## LaY$_2$Al [No. 71]
DFT-r2SCAN results
permittivity at 633 nm (ε1): -2.5
permittivity at 633 nm (ε2): 22

## Zr$_4$SnGeC$_2$ [No. 187]
DFT-r2SCAN results
permittivity at 633 nm (ε1): 3.5
permittivity at 633 nm (ε2): 18

## CrNi6Cu [P4/mmm]
DFT-r2SCAN results
permittivity at 633 nm (ε1): -18
permittivity at 633 nm (ε2): 30

## ZrVAs [No. 139]
DFT-r2SCAN results
permittivity at 633 nm (ε1): 3.9
permittivity at 633 nm (ε2): 25

## MnRuGe [No. 189]
DFT-r2SCAN results
permittivity at 633 nm (ε1): 12
permittivity at 633 nm (ε2): 21

## Ba2Cu3AlGe4 [P-4m2]
DFT-r2SCAN results
permittivity at 633 nm (ε1): 4.0
permittivity at 633 nm (ε2): 10

## La$_2$Zn$_3$Al$_6$ [No. 189]
DFT-r2SCAN results
permittivity at 633 nm (ε1): 8.0
permittivity at 633 nm (ε2): 42

## CaNbO$_3$ [No. 161]
DFT-r2SCAN results
permittivity at 633 nm (ε1): -0.54
permittivity at 633 nm (ε2): 0.82

## Y$_2$Ag$_3$Si [No. 69]
DFT-r2SCAN results
permittivity at 633 nm (ε1): -6.8
permittivity at 633 nm (ε2): 11

## CaAu$_2$Sn$_2$ [No. 129]
DFT-r2SCAN results
permittivity at 633 nm (ε1): -1.5
permittivity at 633 nm (ε2): 13

## Ti$_3$Zn [No. 221]
DFT-r2SCAN results
permittivity at 633 nm (ε1): -5.2
permittivity at 633 nm (ε2): 21

## YSe$_2$S [No. 63]
r2SCAN+rVV10 results
permittivity at 633 nm (ε1): -8.3
permittivity at 633 nm (ε2): 2.0

## CuAu$_8$Sn$_2$ [No. 71]
DFT-r2SCAN results
permittivity at 633 nm (ε1): -16
permittivity at 633 nm (ε2): 16

## YbPd$_2$Si [No. 62]
DFT-r2SCAN results
permittivity at 633 nm (ε1): 0.99
permittivity at 633 nm (ε2): 18

## Sc$_2$PdGe [No. 225]
DFT-r2SCAN results
permittivity at 633 nm (ε1): 2.1
permittivity at 633 nm (ε2): 9.7

## double perovskite Sr$_2$CuOsO$_6$
r2SCAN+U results
permittivity at 633 nm (ε1): 7.2
permittivity at 633 nm (ε2): 0.62

## Mn2Ni9In [P4/mmm]
DFT-r2SCAN results
permittivity at 633 nm (ε1): -5.5
permittivity at 633 nm (ε2): 26

## Zr2TiGa [P4/mmm]
DFT-r2SCAN results
permittivity at 633 nm (ε1): 2.0
permittivity at 633 nm (ε2): 30

## CoPd$_2$Pt [No. 99]
DFT-r2SCAN results
permittivity at 633 nm (ε1): -17
permittivity at 633 nm (ε2): 22

## Nb3TeS [P21/m]
DFT-r2SCAN results
permittivity at 633 nm (ε1): 8.8
permittivity at 633 nm (ε2): 20

## YCu2Ga5 [Immm]
DFT-r2SCAN results
permittivity at 633 nm (ε1): -6.2
permittivity at 633 nm (ε2): 41

## Co3Ni [P-6m2]
DFT-r2SCAN results
permittivity at 633 nm (ε1): -8.5
permittivity at 633 nm (ε2): 32

## YNiCuAl [No. 160]
DFT-r2SCAN results
permittivity at 633 nm (ε1): -4.5
permittivity at 633 nm (ε2): 13

## Hf$_2$Pd$_9$Sn [No. 123]
DFT-r2SCAN results
permittivity at 633 nm (ε1): 12
permittivity at 633 nm (ε2): 31

## UCo$_2$Ge$_2$ [No. 139]
DFT-r2SCAN results
permittivity at 633 nm (ε1): 3.5
permittivity at 633 nm (ε2): 16

## Au$_3$Ga$_2$Bi [No. 59]
DFT-r2SCAN results
permittivity at 633 nm (ε1): -13
permittivity at 633 nm (ε2): 27

## Ti$_2$Rh$_3$Zn$_2$ [No. 12]
DFT-r2SCAN results
permittivity at 633 nm (ε1): 8.4
permittivity at 633 nm (ε2): 22

## LaPtGe$_3$ [No. 107]
DFT-r2SCAN results
permittivity at 633 nm (ε1): 1.9
permittivity at 633 nm (ε2): 29

## La$_3$PS$_2$ [No. 71]
r2SCAN+rVV10 results
permittivity at 633 nm (ε1): 1.5
permittivity at 633 nm (ε2): 1.3

## ZrFe$_4$Pt [No. 216]
DFT-r2SCAN results
permittivity at 633 nm (ε1): -5.2
permittivity at 633 nm (ε2): 29

## PbFCl-type EuOCl [No. 129]
DFT-r2SCAN results
permittivity at 633 nm (ε1): 4.3
permittivity at 633 nm (ε2): 1.2

## Ca$_2$Pt$_4$ZnAl$_3$ [No. 115]
DFT-r2SCAN results
permittivity at 633 nm (ε1): -11
permittivity at 633 nm (ε2): 16